DFT results

Formula & Functional & Result \\
\hline
KMgH3(110)/Si(100), lattice match 3 & r2SCAN+rVV10 & minimum interfacial distance 1.51 Å \\
YSb(100)/LiZnN(100) & r2SCAN+rVV10 & minimum interfacial distance 2.15 Å; interface dipole 0.24 eV \\
NbO(100)/Ba2PCl(10-14) & r2SCAN+rVV10 & minimum interfacial distance 2.46 Å; interface dipole 1.05 eV \\
TiSi2(010) [Cmcm]/TbN(100) & r2SCAN+rVV10 & minimum interfacial distance 2.03 Å; interface dipole 0.785 eV \\
Bi2Ru2O7(100)/TaP(001) & r2SCAN+rVV10 & minimum interfacial distance 1.87 Å \\
NiSb2(110)/Si3Ge(112) [diamond structure (110)] & r2SCAN+rVV10 & minimum interfacial distance 2.31 Å; interface dipole -0.24 eV \\